| formula | space group | method | remark | phonon-limited resistivity at 300 K [μΩ cm] | measured |
|---|---|---|---|---|---|
| PtGe2 | Pnnm | r²SCAN | - | 27.8 | resistivity 28.2 μΩ cm |
| DyCdGa | P-62m | r²SCAN | - | 44.7 | - |
| BaScO3 | Pm-3m | GGA-PBEsol | - | 47.8 | - |
| Mg3AuN | Pm-3m | r²SCAN | - | 12.7 | - |
| Sr2Pd3Ag | R-3m | r²SCAN | - | 13.0 | - |
| La2RhIrB2N2 | P-4m2 | r²SCAN | - | 19.0 | - |
| Ru2GeZn | P4/mmm | GGA-PBEsol | - | 17.4 | - |
| Ti2ZnGa3 | Cmmm | r²SCAN | - | 15.0 | - |
| Mg3FeAl9Si5 | P-62m | r²SCAN | - | 50.0 | - |
| ZrRuRhGa | F-43m | GGA-PBEsol | doubtful | 14.9 | - |
| Nb10C7 | C2/m | r²SCAN | - | 71.4 | - |
| MnFeNi6 | P4/mmm | GGA-PBEsol | - | 3.0 | - |
| YIr2Si2 | I4/mmm | PBEsol + spin-orbit coupling | - | 19.0 | - |
| WMoGa | I4mm | r²SCAN | doubtful | 64.8 | - |
| SmRhZn | Pnma | r²SCAN | - | 31.0 | - |
| SrPtIn6 | P4/mmm | r²SCAN | - | 17.0 | - |